Computed values

We ran PBEsol+U on MgBeZn2S4 [P3m1] and found that its hole effective mass m<sub>h</sub>* harmonically averaged over directions is 0.603 m_e. We ran r2SCAN+D3(BJ) on YGaSe3 [P3m1] and found that its hole effective mass m<sub>h</sub>* harmonically averaged over directions is 0.530 m_e. We ran rev-vdW-DF2 on Nb3TeI7 [P3m1] (+1.6% uniaxial strain along [11-20]) (remark: doubtful) and found that its hole effective mass m<sub>h</sub>* harmonically averaged over directions is 2.265 m_e. When rhombohedral BiRbTe<sub>2</sub> [R-3m] is calculated with LDA (VWN), the hole effective mass m<sub>h</sub>* harmonically averaged over directions is 0.799 m_e. When BaAgPO4 [P-421m] is calculated with vdW-DF-C09 (remark: doubtful: it relaxed to a cell whose proportions differ from the given one's by over 8%), the hole effective mass m<sub>h</sub>* harmonically averaged over directions is 8.890 m_e and the relative energy vs. I-4 ordering is 58.45 meV atom⁻¹. We ran r2SCAN+D4 on BaCaHgF6 [Imm2] (remark: doubtful) and found that its hole effective mass m<sub>h</sub>* harmonically averaged over directions is 7.883 m_e. When orthorhombic NbTa<sub>5</sub>N<sub>10</sub> [Amm2] is calculated with r2SCAN, the hole effective mass m<sub>h</sub>* harmonically averaged over directions is 0.555 m_e, the ω<sub>max</sub>(Γ) of the simulation cell is 888.4 cm-1 and the mixing enthalpy with respect to Cmcm Ta<sub>3</sub>N<sub>5</sub> and Cmcm Nb<sub>3</sub>N<sub>5</sub> is 1.659 meV atom⁻¹. We ran r2SCAN on Li2HgSiSe4 [Aem2] and found that its hole effective mass m<sub>h</sub>* harmonically averaged over directions is 0.970 m_e and its relative energy vs. I-42m ordering is 5.479 meV atom⁻¹. When trigonal InSbS<sub>3</sub> [P3m1] is calculated with rVV10 (remark: doubtful), the hole effective mass m<sub>h</sub>* harmonically averaged over directions is 0.716 m_e. We ran PBEsol on tetragonal NbLaMg<sub>2</sub>O<sub>6</sub> [I4/m] (remark: doubtful) and found that its hole effective mass m<sub>h</sub>* harmonically averaged over directions is 1.323 m_e. When monoclinic Ca<sub>6</sub>S<sub>5</sub> [C2/m] is calculated with r2SCAN (remark: doubtful), the hole effective mass m<sub>h</sub>* harmonically averaged over directions is 2.159 m_e. We ran rVV10 on a 2D form of monoclinic MoWS<sub>3</sub>Se [P2/m] (2 layers) and found that its hole effective mass m<sub>h</sub>* harmonically averaged over directions is 1.274 m_e. When rhombohedral Ti<sub>2</sub>SnSrO<sub>6</sub> [R3] (at 4 GPa) is calculated with PBEsol, the hole effective mass m<sub>h</sub>* harmonically averaged over directions is 1.287 m_e. When tetragonal MoHfO<sub>4</sub> [I4<sub>1</sub>/amd] is calculated with HISS, the hole effective mass m<sub>h</sub>* harmonically averaged over directions is 1.820 m_e and the largest local magnetic moment (spin contribution) is 1.479 μB. We ran r2SCAN on InAl4AsSb4 [Imm2] (on the lattice of GaAl4AsSb4) and found that its hole effective mass m<sub>h</sub>* harmonically averaged over directions is 0.216 m_e. When tetragonal Cu<sub>2</sub>BeBr<sub>4</sub> [I-42m] is calculated with PBEsol+D3(BJ), the hole effective mass m<sub>h</sub>* harmonically averaged over directions is 1.143 m_e. We ran PBEsol on rhombohedral Al<sub>3</sub>GaInP<sub>5</sub> [R3m] (+2.4% biaxial strain in the (0001) plane) and found that its hole effective mass m<sub>h</sub>* harmonically averaged over directions is 0.305 m_e, its strain energy is 12.70 meV atom⁻¹ and its average in-plane stress (tensile positive) is 3.891 GPa. When cubic ZrBa<sub>6</sub>Se<sub>8</sub> [Fm-3m] is calculated with r2SCAN, the hole effective mass m<sub>h</sub>* harmonically averaged over directions is 0.719 m_e and the ω<sub>max</sub>(Γ) of the simulation cell is 167.8 cm-1. We ran r2SCAN on Pb2Be2SSe3 [P3m1] and found that its hole effective mass m<sub>h</sub>* harmonically averaged over directions is 0.559 m_e. When CrAsTe [Pca21] is calculated with LDA (remark: doubtful), the hole effective mass m<sub>h</sub>* harmonically averaged over directions is 0.361 m_e. We ran N12 on triclinic C<sub>4</sub>H<sub>8</sub>N<sub>3</sub>O<sub>4</sub>As [P1] (at 1 GPa) (remark: doubtful) and found that its hole effective mass m<sub>h</sub>* harmonically averaged over directions is 4.874 m_e. When trigonal ZnLiKO<sub>2</sub> [P3m1] is calculated with PBEsol, the hole effective mass m<sub>h</sub>* harmonically averaged over directions is 1.153 m_e, the Voigt–Reuss–Hill shear modulus is 44.51 GPa, the Hill-averaged Young's modulus is 111.7 GPa, the elastic stiffness c11 is 135.0 GPa and the elastic stiffness c12 is 49.28 GPa. When monoclinic CaSrBa<sub>2</sub>Se<sub>4</sub> [P2/m] is calculated with r2SCAN, the hole effective mass m<sub>h</sub>* harmonically averaged over directions is 0.534 m_e. We ran GLLB-SC on hexagonal CHCl<sub>3</sub> (chloroform) [P6<sub>3</sub>] (at 8 GPa) (remark: doubtful) and found that its hole effective mass m<sub>h</sub>* harmonically averaged over directions is 2.689 m_e.